DFT results

| compound | space group | method | net magnetic moment [μB per formula unit] |
|---|---|---|---|
| Hg2 Ni1 | No. 123 | r²SCAN | 0.00 |